DFT results

With DFT (r2SCAN), we obtain for ZrCuSn (Pnma) a cell volume of 223.6 Å³ and a number of atoms in the cell of 12.
With MACE-MPA-0 (machine-learned potential), we obtain for CoRu (P2/m) a cell volume of 99.91 Å³ and a number of atoms in the cell of 8.
With DFT (r2SCAN), we obtain for Hf₂PdNiSi₄ (Pm) a cell volume (Z = 1) of 124.3 Å³.
Calculations on Hf₂Te₃OCl₄ (Cm) with rev-vdW-DF2 yield a unit cell volume of 514.3 Å³ and a number of formula units Z of 2.
With DFT (r2SCAN), we obtain for Au₂BiP₂ (Cmcm) a unit-cell volume (Z = 4) of 422.8 Å³.
Calculations on tricalcium diarsenide (P3̄m1) with PET-OMAD-S (machine-learned potential) yield a volume of the unit cell of 134.2 Å³, a number of formula units Z of 1 and a volume per atom of 26.85 Å³.
With r²SCAN+rVV10, we obtain for magnesium ditelluride (Pnnm) a conventional cell volume (6 atoms) of 180.1 Å³.
Calculations on Ba2C3 (Pnnm) with DFT (r2SCAN) yield a cell volume of 234.0 Å³, a number of atoms in the cell of 10 and a volume per atom of 23.40 Å³.
Calculations on Ni2In-type Zr₂Al with DFT-PBEsol yield a unit cell volume (6 atoms) of 119.5 Å³.
Calculations on LaMn2Ni3 (Pmma) with DFT (r2SCAN) yield a unit cell volume (Z = 2) of 188.8 Å³.
With r²SCAN+rVV10, we obtain for Ge2SeS (P4/mmm) a volume of the unit cell of 82.95 Å³, a number of formula units Z of 1 and a volume per atom of 20.74 Å³.
Calculations on Mg3ZnO4 (Cmmm) with RPBE+D3 yield a cell volume V of 155.8 Å³ and a number of atoms in the cell of 16.